At the r²SCAN with HSE06 band edges level, an oxygen self-interstitial in LN-type zinc metastannate shows an emission FWHM at 300 K for electron capture in charge state +1 of 0.67 eV.

At the r²SCAN with HSE06 band edges level, an interstitial tantalum atom in diamond cubic silicon (Fd$\bar{3}$m) shows an emission bandwidth at 300 K for hole capture by a center of charge 0 of 0.20 eV.

According to r²SCAN with HSE06 band edges, Nb on Hf's site in Ag2HfF6 (P-62m) (remark: further charges may be stable) has an emission bandwidth at 300 K for hole capture by a center of charge 0 of 0.76 eV.

At the r²SCAN with HSE06 band edges level, Li on Sr's site in SrSiO3 (P-1) (site 2i at 0.41 0.77 0.35) (remark: further charges may be stable) shows an emission FWHM at 300 K for electron capture in charge state 0 of 0.76 eV.

At the DD-RSH-CAM level, a substitutional niobium impurity at the titanium site in orthorhombic BTO (remark: further charges may be stable; By its imaginary polar vibration the perfect crystal would distort at 0 K, and these numbers are for the undistorted form) shows an emission bandwidth at 300 K for hole capture by a center of charge 0 of 0.75 eV.

At the r²SCAN with HSE06 band edges level, a substitutional antimony impurity at the germanium site in sodium orthogermanate (P$\bar{1}$) shows an emission bandwidth at 300 K for hole capture by a center of charge 0 of 0.83 eV.

At the r²SCAN with HSE06 band edges level, a substitutional nitrogen impurity at the oxygen site in CuLiCO$_{3}$ (P2$_{1}$/c) (4e site (0.14, -0.0, 0.32)) (remark: further charges may be stable) shows an emission FWHM at 300 K for electron capture in charge state 0 of 0.56 eV.

According to r²SCAN with HSE06 band edges, an indium vacancy defect in SnIn$_{2}$ZnP$_{4}$ (I$\bar{4}$2m) has an emission bandwidth at 300 K for hole capture by a center of charge -3 of 0.20 eV.

According to r²SCAN with HSE06 band edges, a sulfur-on-cadmium antisite defect in BeCd$_{3}$S$_{4}$ (I$\bar{4}$2m) (at (0, 0, 0), Wyckoff 2a) (remark: further charges may be stable) has an emission bandwidth at 300 K for hole capture by a center of charge -1 of 0.48 eV.

According to r²SCAN with HSE06 band edges, a phosphorus-on-boron antisite defect in wurtzite boron phosphide (P6$_{3}$mc) has an emission FWHM at 300 K for electron capture in charge state +2 of 0.24 eV.

At the r²SCAN+rVV10 with HSE06 band edges level, Co on Cd's site in CdS (P63mc) (site 2a at 0 0 0) (remark: further charges may be stable) shows an emission FWHM at 300 K for electron capture in charge state +1 of 0.28 eV.

At the r²SCAN with HSE06 band edges level, a substitutional sulfur impurity at the fluorine site in WBaTeO$_{5}$F$_{2}$ (P2$_{1}$/c) (4e site (0.0, 0.67, 0.97)) (remark: further charges may be stable) shows an emission FWHM at 300 K for electron capture in charge state 0 of 0.61 eV.

At the r²SCAN with HSE06 band edges level, a substitutional beryllium impurity at the boron site in triclinic magnesium pyroborate (site multiplicity 2, Wyckoff letter i, coordinates 0.16, 0.12, 0.83) (remark: further charges may be stable) shows an emission FWHM at 300 K for electron capture in charge state 0 of 0.86 eV.

According to r²SCAN+rVV10 with HSE06 band edges, a substitutional thulium impurity at the thorium site in ThSrBr$_{6}$ (Pmma) (remark: further charges may be stable) has an emission FWHM at 300 K for electron capture in charge state 0 of 0.56 eV.

At the r²SCAN with HSE06 band edges level, a substitutional oxygen impurity at the antimony site in PtFeTi$_{2}$Sb$_{2}$ (I$\bar{4}$2d) shows an emission bandwidth at 300 K for hole capture by a center of charge -1 of 0.19 eV.

According to r²SCAN+rVV10 with HSE06 band edges, In vacancy in MgInAlTe4 (I-4) (remark: further charges may be stable) has an emission FWHM at 300 K for electron capture in charge state 0 of 0.44 eV.

At the r²SCAN with HSE06 band edges level, interstitial Mg in MgS (R3m) (remark: further charges may be stable) shows an emission bandwidth at 300 K for hole capture by a center of charge +1 of 0.57 eV.

According to hybrid DFT (HSE06), an oxygen vacancy defect in Nb$_{3}$TaLi$_{4}$O$_{12}$ (R3) (at (0.01, 0.38, 0.47) on the 9b Wyckoff position) (remark: further charges may be stable) has an emission bandwidth at 300 K for hole capture by a center of charge +1 of 0.71 eV.